Simulation summary

With r²SCAN, we obtain for cubic Ca3Pb [Pm-3m] a real part of the dielectric function at 633 nm of 9.8 and an imaginary relative permittivity (2nk) at 633 nm of 27.
Calculations on rhombohedral BaCa2Mg2In2 [R-3m] with r2SCAN+D4 yield an atomic volume of 32.8 A^3/atom.